monoclinic Pt$_2$GeAsSe$_2$ (#4); r²SCAN; unit cell volume (12 atoms): 227.3 Å³
SrAl2S4 (I422); HSE; volume of the unit cell (14 atoms): 331.0 Å³
orthorhombic CuLi$_2$Sr (#63); GGA-PBEsol; unit-cell volume (16 atoms): 374.3 Å³
rhombohedral WTeSe$_6$ (#148); PET-OMAD-S (machine-learned potential); cell volume (hexagonal axes): 570.3 Å³; number of atoms in the cell: 24; volume per atom: 23.76 Å³
Fe2P-type Pt$_2$Ge; r²SCAN-L; unit-cell volume: 142.7 Å³; number of formula units Z: 3; volume per atom: 15.86 Å³
cubic ZrO2 (Fm-3m); DFT-LDA; unit-cell volume (12 atoms): 126.8 Å³
cubic ZnCuPd$_2$ (#225); r²SCAN; cell volume: 216.0 Å³; number of formula units Z: 4; volume per atom: 13.50 Å³
rhombohedral Au$_3$Pd$_3$Te$_8$ (#166); r²SCAN+rVV10; unit-cell volume (hexagonal axes): 1118 Å³; number of formula units Z: 3
monoclinic SiPSe$_3$ (#14); vdW-DF2 (remark: doubtful: it relaxed to a cell whose proportions differ from the given one's by over 8%); cell volume V (20 atoms): 560.1 Å³
tetragonal Ge$_3$C (#115); r²SCAN; conventional cell volume (4 atoms): 67.69 Å³
hexagonal ZrSiC$_2$ (#186); PET-OMAD-S (machine-learned potential); unit cell volume: 105.9 Å³; number of atoms in the cell: 8
rhombohedral Ga$_3$InO$_6$ (#146); MACE-MPA-0 (machine-learned potential); unit cell volume (hexagonal axes): 322.0 Å³; number of formula units Z: 3
orthorhombic BiPtBaSb (#63); r²SCAN+rVV10; conventional cell volume: 466.2 Å³; number of atoms in the cell: 16
trigonal SnSi$_2$Ge (#156); PET-OMAD-S (machine-learned potential); unit-cell volume (4 atoms): 95.96 Å³; volume per atom: 23.99 Å³
monoclinic CaTaO$_4$H (#4); GGA-PBEsol; volume of the unit cell: 158.2 Å³; number of formula units Z: 2
bct Si (I4/mmm); GFN1-xTB (tight binding); unit cell volume (8 atoms): 185.1 Å³; volume per atom: 23.14 Å³
GaSiGe2C3N (Pm); HSE; volume of the unit cell (8 atoms): 90.65 Å³; volume per atom: 11.33 Å³
rhombohedral AlScO$_3$ (#160); MACE-MPA-0 (machine-learned potential); unit cell volume (hexagonal axes): 159.1 Å³; number of atoms in the cell: 15
tetragonal Nb$_3$Si; r²SCAN; cell volume (32 atoms): 544.3 Å³; volume per atom: 17.01 Å³
orthorhombic Ni$_4$CoFe (#47); MACE-MPA-0 (machine-learned potential); volume of the unit cell: 66.79 Å³; number of atoms in the cell: 6
fcc Mo; DFT-LDA; conventional cell volume (4 atoms): 61.35 Å³
trigonal HfTeSe (#156); r²SCAN+rVV10; conventional cell volume (Z = 1): 84.18 Å³
La2GeCl2 (P-3m1); r²SCAN+rVV10; unit cell volume (5 atoms): 144.1 Å³
monoclinic Zn$_3$MgO$_4$ (#8); HSE; unit cell volume: 190.4 Å³; number of atoms in the cell: 16